Calculated properties

Compound & Symmetry & Method & Constant-pressure heat capacity at 300 K from a machine-learning potential [J/(mol K)] & measured \\
\hline
Tm3 Zn11 & Immm & a learned potential, quasi-harmonic to first order, at constant pressure, on a structure that the potential relaxed and DFT didn't & 346 & - \\
Co17 O24 V1 & P$\bar{3}$m1 & a learned potential, quasi-harmonic to first order, at constant pressure, on a structure that the potential relaxed and DFT didn't & 731 & - \\
La3 Mg1 O1 & Pm$\bar{3}$m & PET-OMat, quasi-harmonic to first order, at constant pressure, on a structure that the potential relaxed and DFT didn't & 120.5 & - \\
KLaS2 & Fd-3m & a learned potential, quasi-harmonic to first order, at constant pressure, on a structure that the potential relaxed and DFT didn't & 95.6 & - \\
In1 Pb2 Yb2 & Cmmm & a learned potential, quasi-harmonic to first order, at constant pressure, on a structure that the potential relaxed and DFT didn't & 129.0 & - \\
BaPd12B4 & Im-3 & a learned potential, quasi-harmonic to first order, at constant pressure, on a structure that the potential relaxed and DFT didn't & 384 & - \\
Li4 Pd4 Sb4 Y3 & P$\bar{4}$3m & a learned potential, quasi-harmonic to first order, at constant pressure, on a structure that the potential relaxed and DFT didn't & 352 & - \\
Hg2 Tm1 Zn1 & Fm$\bar{3}$m & a learned potential, quasi-harmonic to first order, at constant pressure, on a structure that the potential relaxed and DFT didn't & 103.6 & - \\
P3 Pd5 Sr1 & Cmcm & a learned potential, quasi-harmonic to first order, at constant pressure, on a structure that the potential relaxed and DFT didn't & 213.3 & - \\
YAl & Pm-3m & PET-OMAD, quasi-harmonic to first order, at constant pressure, on a structure that the potential relaxed and DFT didn't & 47.4 & - \\
Mg1 N1 Ni1 & P4$_{2}$/mmc & a learned potential, quasi-harmonic to first order, at constant pressure, on a structure that the potential relaxed and DFT didn't & 61.5 & - \\
N1 Os3 Zr5 & P6$_{3}$/mcm & a learned potential, quasi-harmonic to first order, at constant pressure, on a structure that the potential relaxed and DFT didn't & 209.7 & - \\
ordered RbI$_{0.6}$Br$_{0.2}$Cl$_{0.2}$ & R3m & a learned potential, quasi-harmonic to first order, at constant pressure, on a structure that the potential relaxed and DFT didn't & 51.8 & - \\
beta-lithium metatitanate (Li2TiO3) & C2/c & a learned potential, quasi-harmonic to first order, at constant pressure, on a structure that the potential relaxed and DFT didn't & 115.8 & heat capacity 111 J/(mol K) (298 K) \\
Ge2 Ho2 Tl1 & P4/mbm & a learned potential, quasi-harmonic to first order, at constant pressure, on a structure that the potential relaxed and DFT didn't & 124.5 & - \\
Cr2WO6 & P-31m & a learned potential, quasi-harmonic to first order, at constant pressure, on a structure that the potential relaxed and DFT didn't & 161.1 & - \\
Al1 Ru1 Y2 & Fm$\bar{3}$m & a learned potential, quasi-harmonic to first order, at constant pressure, on a structure that the potential relaxed and DFT didn't & 95.6 & - \\
Ge1 La1 Pd1 & Imm2 & a learned potential, quasi-harmonic to first order, at constant pressure, on a structure that the potential relaxed and DFT didn't & 73.5 & - \\
holmium niobate (HoNbO4) & C2/c & a learned potential, quasi-harmonic to first order, at constant pressure, on a structure that the potential relaxed and DFT didn't & 114.6 & - \\
N1 P1 Zr2 & P6$_{3}$/mmc & PET-OMAD, quasi-harmonic to first order, at constant pressure (on a structure that the potential relaxed and DFT didn't) & 85.6 & - \\
Be2 F13 V3 & R$\bar{3}$m & PET-OMat, quasi-harmonic to first order, at constant pressure (on a structure that the potential relaxed and DFT didn't) & 351 & - \\
hexagonal Laves phase Mg$_{2}$Ir$_{3}$Si & - & a learned potential, quasi-harmonic to first order, at constant pressure, on a structure that the potential relaxed and DFT didn't & 142.2 & - \\
Zr5Si3B & P63/mcm & a learned potential, quasi-harmonic to first order, at constant pressure, on a structure that the potential relaxed and DFT didn't & 198.9 & - \\
Co1 Cu1 Lu1 O6 Sm1 & R3 & a learned potential, quasi-harmonic to first order, at constant pressure, on a structure that the potential relaxed and DFT didn't & 202 & - \\